Within r2SCAN+rVV10, the LiNbO3 (11−20)/Ir (111) interface (remark: this method failed a lab check: a work of adhesion's change between two substrates) is found to have an ideal work of separation (W_sep) of 1.34 J/m2, a work of adhesion (limited to the metal's work of cohesion) of 1.34 J/m2 and a contact angle of 123 deg.